{"formula": "In2Al2PAs3", "sg": "Cm", "xc": "DFT-LDA", "E_form [eV atom⁻¹]": -0.36}
{"formula": "MnV5Cl12", "sg": "C2/m", "xc": "r2SCAN+U+rVV10", "E_form [eV atom⁻¹]": -1.62}